- orthorhombic Co2Sc2Ge3 [Cmcm]: DFT-PBEsol conventional cell volume (Z = 4) 426.9 Å³
- trigonal MoGeC2 [P3m1]: DFT-PBEsol conventional cell volume (Z = 2) 97.66 Å³, volume per atom 12.21 Å³
- tetragonal CdAu4Ca5 [P4/mmm]: SevenNet-0 (machine-learned potential) conventional cell volume (10 atoms) 252.2 Å³
- cubic Hg2CaLi [Fm-3m]: DFT (r2SCAN) conventional cell volume (Z = 4) 369.1 Å³